Computed values

hexagonal WCo3B2 (space group P6/mmm, No. 191) / GGA-PBE / unit cell volume (6 atoms): 57.84 Å³
trigonal Hf2CN (space group P-3m1, No. 164) / SevenNet-0 (machine-learned potential) / unit-cell volume: 48.53 Å³ / number of atoms in the cell: 4
cubic Ti4As3 (space group I-43d, No. 220) / r²SCAN / volume of the unit cell: 450.0 Å³ / number of formula units Z: 4
orthorhombic YTeBr (space group Pmmn, No. 59) / r2SCAN+rVV10 / cell volume (Z = 2): 207.9 Å³
tetragonal Y2PN (space group P4/mmm, No. 123) / PW91 / cell volume: 75.69 Å³ / number of atoms in the cell: 4
LaB3O6 (space group R3) / HSE / unit-cell volume (hexagonal axes, Z = 3): 260.7 Å³
monoclinic La4PdPSeS (space group P2/m, No. 10) / PET-OMAD-S (machine-learned potential) / unit cell volume: 211.7 Å³ / number of formula units Z: 1
RhTeCl (space group Pmmn) / r2SCAN+rVV10 / unit-cell volume (Z = 2): 139.5 Å³
trigonal Mo3SnS7Te (space group P3m1, No. 156) / HSE06+D3(BJ) / cell volume (Z = 1): 221.1 Å³ / volume per atom: 18.42 Å³
orthorhombic Ba3SrCo2Pd2N2 (space group Fmmm, No. 69) / SevenNet-0 (machine-learned potential) / volume of the conventional unit cell: 926.5 Å³ / number of formula units Z: 4 / volume per atom: 23.16 Å³
tetragonal Cr2NiAg (space group P4/mmm, No. 123) / PET-OMat-S (machine-learned potential) / conventional cell volume: 51.06 Å³ / number of atoms in the cell: 4 / volume per atom: 12.76 Å³
rhombohedral CdAlSbTe (space group R3m, No. 160) / r²SCAN / unit-cell volume (hexagonal axes, Z = 3): 384.0 Å³ / volume per atom: 32.00 Å³